| Formula | Space group | Case | Functional | Result |
|---|---|---|---|---|
| MgYCoCu3 | R3m | - | DFT-PBEsol | volume 14.6 Å³/atom |
| BiCu3O2(SeO3)2I | Pmmn | at 300 K | r2SCAN+rVV10 | median free path (heat carriers) 24 nm; median speed (heat carriers) 1.9 km/s; median lifetime (heat carriers) 11 ps |
| RhSiSe3 | R-3 | - | r2SCAN+rVV10 | formation energy -0.50 eV/atom |
| Rb3UPu2Te6 | C2/m | - | DFT-HSE06 | computed least direct gap 1.32 eV |
| LiCdPSe4 | I-4 | - | r2SCAN+rVV10 shifted to the HSE06 gap | refractive index at 589 nm (across c) 2.52; refractive index at 589 nm (along c) 2.40 |
| LuNiZn4 | P-6m2 | - | AM05 | computed band gap 0.00 eV |
| NaMgAs | R-3m | - | DFT-r2SCAN | mean lattice thermal conductivity at 300 K 5.485 W/(m K); lattice thermal conductivity across the c axis at 300 K 6.327 W/(m K); lattice thermal conductivity along the c axis at 300 K 3.801 W/(m K); mean lattice thermal conductivity at 300 K with a single isotope of each element 5.520 W/(m K) |
| KAuS3 | C2/c | (001) surface, 13.8 Å film | DFT-HSE06 | mean distance to the nearest neighbour 2.346 Å; distance between the film's outermost nuclei 13.51 Å; shortest distance between two atoms 2.074 Å |